With HSE06 with spin–orbit coupling, we obtain for holes in monoclinic SnO(SO4) in C2/c (remark: The holes are so heavy that they may hop rather than move in bands, which the calculation assumes) a thermoelectric power at 900 K and a carrier density of 1e+18 cm⁻³ of 835 μV K⁻¹, a thermoelectric power at 900 K and a carrier density of 1e+19 cm⁻³ of 636 μV K⁻¹, a thermoelectric power at 900 K and a carrier density of 1e+20 cm⁻³ of 438 μV K⁻¹ and a thermoelectric power at 900 K and a carrier density of 1e+21 cm⁻³ of 237 μV K⁻¹.

With r²SCAN with spin–orbit coupling, we obtain for holes in TlBr in Cmcm a thermoelectric power at 900 K and a carrier density of 1e+18 cm⁻³ of 651 μV K⁻¹, a thermoelectric power at 900 K and a carrier density of 1e+19 cm⁻³ of 454 μV K⁻¹, a thermoelectric power at 900 K and a carrier density of 1e+20 cm⁻³ of 267 μV K⁻¹ and a thermoelectric power at 900 K and a carrier density of 1e+21 cm⁻³ of 132 μV K⁻¹.

Calculations on electrons in tetragonal In4GeSb2Te in I-42m with r²SCAN with spin–orbit coupling (remark: The undoped crystal's own electrons and holes change the coefficient by 10 μV/K or more up to 10¹⁸ per cm³ at 600 K and up to 10¹⁹ at 900 K, and the second set's often at heavier doping and lower temperature too. Those values hang on the gap, and on giving electrons and holes the same relaxation time. r2SCAN usually makes a gap too narrow. HSE06 gives these bands a gap of 0.22 eV) yield a thermoelectric power at 900 K and a carrier density of 1e+18 cm⁻³ of -82 μV K⁻¹ and a thermoelectric power at 900 K and a carrier density of 1e+19 cm⁻³ of -118 μV K⁻¹.

Calculations on holes in monoclinic yttrium diselenide in P2_1/c with r²SCAN with spin–orbit coupling (remark: The undoped crystal's own electrons and holes change the coefficient by 10 μV/K or more up to 10¹⁹ per cm³ at 600 K and up to 10¹⁹ at 900 K, and the second set's often at heavier doping and lower temperature too. Those values hang on the gap, and on giving electrons and holes the same relaxation time. r2SCAN usually makes a gap too narrow. HSE06 gives these bands a gap of 0.54 eV) yield a thermoelectric power at 900 K and a carrier density of 1e+18 cm⁻³ of 198 μV K⁻¹, a thermoelectric power at 900 K and a carrier density of 1e+19 cm⁻³ of 248 μV K⁻¹, a thermoelectric power at 900 K and a carrier density of 1e+20 cm⁻³ of 233 μV K⁻¹ and a thermoelectric power at 900 K and a carrier density of 1e+21 cm⁻³ of 60 μV K⁻¹.

With r²SCAN with spin–orbit coupling, we obtain for electrons in jadeite (NaAlSi2O6) in C2/c a thermoelectric power at 900 K and a carrier density of 1e+18 cm⁻³ of -531 μV K⁻¹, a thermoelectric power at 900 K and a carrier density of 1e+19 cm⁻³ of -335 μV K⁻¹ and a thermoelectric power at 900 K and a carrier density of 1e+20 cm⁻³ of -153 μV K⁻¹.

Calculations on holes in In2S3 in I41/amd with r²SCAN with spin–orbit coupling yield a thermoelectric power at 900 K and a carrier density of 1e+18 cm⁻³ of 718 μV K⁻¹, a thermoelectric power at 900 K and a carrier density of 1e+19 cm⁻³ of 525 μV K⁻¹, a thermoelectric power at 900 K and a carrier density of 1e+20 cm⁻³ of 327 μV K⁻¹ and a thermoelectric power at 900 K and a carrier density of 1e+21 cm⁻³ of 136 μV K⁻¹.

Calculations on holes in tetragonal Sr5Bi3F in I4/mcm with HSE06 with spin–orbit coupling yield a thermoelectric power at 900 K and a carrier density of 1e+18 cm⁻³ of 27 μV K⁻¹, a thermoelectric power at 900 K and a carrier density of 1e+19 cm⁻³ of 103 μV K⁻¹ and a thermoelectric power at 900 K and a carrier density of 1e+20 cm⁻³ of 124 μV K⁻¹.

With r²SCAN with spin–orbit coupling, we obtain for holes in MgTa2O6 in P42/mnm a thermoelectric power at 900 K and a carrier density of 1e+18 cm⁻³ of 721 μV K⁻¹, a thermoelectric power at 900 K and a carrier density of 1e+19 cm⁻³ of 523 μV K⁻¹, a thermoelectric power at 900 K and a carrier density of 1e+20 cm⁻³ of 326 μV K⁻¹ and a thermoelectric power at 900 K and a carrier density of 1e+21 cm⁻³ of 146 μV K⁻¹.

With HSE06 with spin–orbit coupling, we obtain for holes in Na3VO3S in R3c (remark: The holes are so heavy that they may hop rather than move in bands, which the calculation assumes) a thermoelectric power at 900 K and a carrier density of 1e+18 cm⁻³ of 851 μV K⁻¹, a thermoelectric power at 900 K and a carrier density of 1e+19 cm⁻³ of 652 μV K⁻¹, a thermoelectric power at 900 K and a carrier density of 1e+20 cm⁻³ of 454 μV K⁻¹ and a thermoelectric power at 900 K and a carrier density of 1e+21 cm⁻³ of 254 μV K⁻¹.

With HSE06 with spin–orbit coupling, we obtain for electrons in Al2O3 in C2/m a thermoelectric power at 900 K and a carrier density of 1e+18 cm⁻³ of -526 μV K⁻¹, a thermoelectric power at 900 K and a carrier density of 1e+19 cm⁻³ of -330 μV K⁻¹ and a thermoelectric power at 900 K and a carrier density of 1e+20 cm⁻³ of -149 μV K⁻¹.

With HSE06 with spin–orbit coupling, we obtain for electrons in gamma′-gallium monoselenide a thermoelectric power at 900 K and a carrier density of 1e+18 cm⁻³ of -553 μV K⁻¹, a thermoelectric power at 900 K and a carrier density of 1e+19 cm⁻³ of -368 μV K⁻¹, a thermoelectric power at 900 K and a carrier density of 1e+20 cm⁻³ of -230 μV K⁻¹ and a thermoelectric power at 900 K and a carrier density of 1e+21 cm⁻³ of -110 μV K⁻¹.

With HSE06 with spin–orbit coupling, we obtain for holes in rhombohedral Sr6CdSn(BO3)6 in R-3 (remark: The holes are so heavy that they may hop rather than move in bands, which the calculation assumes) a thermoelectric power at 900 K and a carrier density of 1e+18 cm⁻³ of 844 μV K⁻¹, a thermoelectric power at 900 K and a carrier density of 1e+19 cm⁻³ of 646 μV K⁻¹, a thermoelectric power at 900 K and a carrier density of 1e+20 cm⁻³ of 447 μV K⁻¹ and a thermoelectric power at 900 K and a carrier density of 1e+21 cm⁻³ of 248 μV K⁻¹.

With r²SCAN with spin–orbit coupling, we obtain for electrons in tetragonal Cd2SnSiAs4 in I-4 (remark: The undoped crystal's own electrons and holes change the coefficient by 10 μV/K or more up to 10¹⁸ per cm³ at 900 K, and the second set's often at heavier doping and lower temperature too. Those values hang on the gap, and on giving electrons and holes the same relaxation time. r2SCAN usually makes a gap too narrow. HSE06 gives these bands a gap of 0.89 eV) a thermoelectric power at 900 K and a carrier density of 1e+18 cm⁻³ of -245 μV K⁻¹ and a thermoelectric power at 900 K and a carrier density of 1e+19 cm⁻³ of -128 μV K⁻¹.

With HSE06 with spin–orbit coupling, we obtain for holes in rhombohedral Sb2TeSe2 in R-3m a thermoelectric power at 900 K and a carrier density of 1e+19 cm⁻³ of 392 μV K⁻¹, a thermoelectric power at 900 K and a carrier density of 1e+20 cm⁻³ of 287 μV K⁻¹ and a thermoelectric power at 900 K and a carrier density of 1e+21 cm⁻³ of 117 μV K⁻¹.

With r²SCAN with spin–orbit coupling, we obtain for electrons in K2SnAs2S6 in P-3 a thermoelectric power at 900 K and a carrier density of 1e+18 cm⁻³ of -574 μV K⁻¹, a thermoelectric power at 900 K and a carrier density of 1e+19 cm⁻³ of -377 μV K⁻¹, a thermoelectric power at 900 K and a carrier density of 1e+20 cm⁻³ of -192 μV K⁻¹ and a thermoelectric power at 900 K and a carrier density of 1e+21 cm⁻³ of -50 μV K⁻¹.

Calculations on electrons in hexagonal SmCuPb in P6_3mc with HSE06 hybrid DFT yield a thermoelectric power at 900 K and a carrier density of 1e+18 cm⁻³ of -27 μV K⁻¹, a thermoelectric power at 900 K and a carrier density of 1e+19 cm⁻³ of -27 μV K⁻¹, a thermoelectric power at 900 K and a carrier density of 1e+20 cm⁻³ of -29 μV K⁻¹ and a thermoelectric power at 900 K and a carrier density of 1e+21 cm⁻³ of -37 μV K⁻¹.

Calculations on holes in La2SnO5 in Pnma with HSE06 with spin–orbit coupling (remark: The holes are so heavy that they may hop rather than move in bands, which the calculation assumes) yield a thermoelectric power at 900 K and a carrier density of 1e+18 cm⁻³ of 844 μV K⁻¹, a thermoelectric power at 900 K and a carrier density of 1e+19 cm⁻³ of 646 μV K⁻¹, a thermoelectric power at 900 K and a carrier density of 1e+20 cm⁻³ of 448 μV K⁻¹ and a thermoelectric power at 900 K and a carrier density of 1e+21 cm⁻³ of 250 μV K⁻¹.

With HSE06 with spin–orbit coupling, we obtain for electrons in Ge3Te2Se in P3m1 a thermoelectric power at 900 K and a carrier density of 1e+18 cm⁻³ of -211 μV K⁻¹, a thermoelectric power at 900 K and a carrier density of 1e+19 cm⁻³ of -388 μV K⁻¹, a thermoelectric power at 900 K and a carrier density of 1e+20 cm⁻³ of -245 μV K⁻¹ and a thermoelectric power at 900 K and a carrier density of 1e+21 cm⁻³ of -137 μV K⁻¹.

With HSE06 with spin–orbit coupling, we obtain for electrons in hexagonal ZrO in P-62m a thermoelectric power at 900 K and a carrier density of 1e+18 cm⁻³ of -27 μV K⁻¹, a thermoelectric power at 900 K and a carrier density of 1e+19 cm⁻³ of -34 μV K⁻¹ and a thermoelectric power at 900 K and a carrier density of 1e+20 cm⁻³ of -64 μV K⁻¹.

With r²SCAN with spin–orbit coupling, we obtain for electrons in hexagonal SrCuSb in P6_3/mmc (remark: The undoped crystal's own electrons and holes change the coefficient by 10 μV/K or more up to 10²⁰ per cm³ at 300 K, up to 10²⁰ at 600 K and up to 10²¹ at 900 K, and the second set's often at heavier doping and lower temperature too. Those values, of which some even have their sign reversed, hang on the overlap, and on giving electrons and holes the same relaxation time. r2SCAN can close a real gap. HSE06 gives these bands a gap of 0.23 eV) a thermoelectric power at 900 K and a carrier density of 1e+18 cm⁻³ of 15 μV K⁻¹, a thermoelectric power at 900 K and a carrier density of 1e+20 cm⁻³ of -70 μV K⁻¹ and a thermoelectric power at 900 K and a carrier density of 1e+21 cm⁻³ of -176 μV K⁻¹.

Calculations on electrons in tetragonal copper(I) tetrathiophosphate in I-42m with HSE06 with spin–orbit coupling yield a thermoelectric power at 900 K and a carrier density of 1e+18 cm⁻³ of -681 μV K⁻¹, a thermoelectric power at 900 K and a carrier density of 1e+19 cm⁻³ of -483 μV K⁻¹, a thermoelectric power at 900 K and a carrier density of 1e+20 cm⁻³ of -292 μV K⁻¹ and a thermoelectric power at 900 K and a carrier density of 1e+21 cm⁻³ of -140 μV K⁻¹.

With HSE06 with spin–orbit coupling, we obtain for electrons in cubic LiInRh4O8 in F-43m a thermoelectric power at 900 K and a carrier density of 1e+18 cm⁻³ of -656 μV K⁻¹, a thermoelectric power at 900 K and a carrier density of 1e+19 cm⁻³ of -458 μV K⁻¹, a thermoelectric power at 900 K and a carrier density of 1e+20 cm⁻³ of -264 μV K⁻¹ and a thermoelectric power at 900 K and a carrier density of 1e+21 cm⁻³ of -100 μV K⁻¹.

With r²SCAN with spin–orbit coupling, we obtain for holes in monoclinic Se2S in C2 a thermoelectric power at 900 K and a carrier density of 1e+18 cm⁻³ of 727 μV K⁻¹, a thermoelectric power at 900 K and a carrier density of 1e+19 cm⁻³ of 530 μV K⁻¹, a thermoelectric power at 900 K and a carrier density of 1e+20 cm⁻³ of 332 μV K⁻¹ and a thermoelectric power at 900 K and a carrier density of 1e+21 cm⁻³ of 142 μV K⁻¹.

With r²SCAN with spin–orbit coupling, we obtain for holes in tetragonal ZnInGaSe4 in I-4 a thermoelectric power at 900 K and a carrier density of 1e+18 cm⁻³ of 700 μV K⁻¹, a thermoelectric power at 900 K and a carrier density of 1e+19 cm⁻³ of 502 μV K⁻¹, a thermoelectric power at 900 K and a carrier density of 1e+20 cm⁻³ of 309 μV K⁻¹ and a thermoelectric power at 900 K and a carrier density of 1e+21 cm⁻³ of 146 μV K⁻¹.

With r²SCAN with spin–orbit coupling, we obtain for holes in monoclinic K2TiHF7 in P2_1/m (remark: The holes are so heavy that they may hop rather than move in bands, which the calculation assumes) a thermoelectric power at 900 K and a carrier density of 1e+18 cm⁻³ of 895 μV K⁻¹, a thermoelectric power at 900 K and a carrier density of 1e+19 cm⁻³ of 697 μV K⁻¹, a thermoelectric power at 900 K and a carrier density of 1e+20 cm⁻³ of 498 μV K⁻¹ and a thermoelectric power at 900 K and a carrier density of 1e+21 cm⁻³ of 298 μV K⁻¹.

With r²SCAN with spin–orbit coupling, we obtain for holes in monoclinic ordered In0.5Ga0.5F2 in C2/c a thermoelectric power at 900 K and a carrier density of 1e+18 cm⁻³ of 680 μV K⁻¹, a thermoelectric power at 900 K and a carrier density of 1e+19 cm⁻³ of 482 μV K⁻¹, a thermoelectric power at 900 K and a carrier density of 1e+20 cm⁻³ of 285 μV K⁻¹ and a thermoelectric power at 900 K and a carrier density of 1e+21 cm⁻³ of 99 μV K⁻¹.

Calculations on electrons in monoclinic LaCuSe2 in P2_1/c with r²SCAN with spin–orbit coupling yield a thermoelectric power at 900 K and a carrier density of 1e+18 cm⁻³ of -611 μV K⁻¹, a thermoelectric power at 900 K and a carrier density of 1e+19 cm⁻³ of -419 μV K⁻¹, a thermoelectric power at 900 K and a carrier density of 1e+20 cm⁻³ of -240 μV K⁻¹ and a thermoelectric power at 900 K and a carrier density of 1e+21 cm⁻³ of -112 μV K⁻¹.

Calculations on holes in Ca3SiO5 in P63mc with HSE06 with spin–orbit coupling yield a thermoelectric power at 900 K and a carrier density of 1e+18 cm⁻³ of 747 μV K⁻¹, a thermoelectric power at 900 K and a carrier density of 1e+19 cm⁻³ of 548 μV K⁻¹, a thermoelectric power at 900 K and a carrier density of 1e+20 cm⁻³ of 349 μV K⁻¹ and a thermoelectric power at 900 K and a carrier density of 1e+21 cm⁻³ of 140 μV K⁻¹.

With HSE06 with spin–orbit coupling, we obtain for holes in cubic PtAsP in P2_13 a thermoelectric power at 900 K and a carrier density of 1e+18 cm⁻³ of 657 μV K⁻¹, a thermoelectric power at 900 K and a carrier density of 1e+19 cm⁻³ of 471 μV K⁻¹, a thermoelectric power at 900 K and a carrier density of 1e+20 cm⁻³ of 278 μV K⁻¹ and a thermoelectric power at 900 K and a carrier density of 1e+21 cm⁻³ of 112 μV K⁻¹.

With r²SCAN with spin–orbit coupling, we obtain for holes in monoclinic aluminum orthoniobate in C2/m a thermoelectric power at 900 K and a carrier density of 1e+18 cm⁻³ of 862 μV K⁻¹, a thermoelectric power at 900 K and a carrier density of 1e+19 cm⁻³ of 664 μV K⁻¹, a thermoelectric power at 900 K and a carrier density of 1e+20 cm⁻³ of 466 μV K⁻¹ and a thermoelectric power at 900 K and a carrier density of 1e+21 cm⁻³ of 269 μV K⁻¹.

With HSE06 with spin–orbit coupling, we obtain for holes in orthorhombic osmium ditelluride in Pnnm a thermoelectric power at 900 K and a carrier density of 1e+18 cm⁻³ of 624 μV K⁻¹, a thermoelectric power at 900 K and a carrier density of 1e+19 cm⁻³ of 454 μV K⁻¹, a thermoelectric power at 900 K and a carrier density of 1e+20 cm⁻³ of 270 μV K⁻¹ and a thermoelectric power at 900 K and a carrier density of 1e+21 cm⁻³ of 136 μV K⁻¹.

Calculations on holes in monoclinic Ca4Nb2O9 in P2_1/c with r²SCAN with spin–orbit coupling (remark: The holes are so heavy that they may hop rather than move in bands, which the calculation assumes) yield a thermoelectric power at 900 K and a carrier density of 1e+18 cm⁻³ of 857 μV K⁻¹, a thermoelectric power at 900 K and a carrier density of 1e+19 cm⁻³ of 659 μV K⁻¹, a thermoelectric power at 900 K and a carrier density of 1e+20 cm⁻³ of 460 μV K⁻¹ and a thermoelectric power at 900 K and a carrier density of 1e+21 cm⁻³ of 263 μV K⁻¹.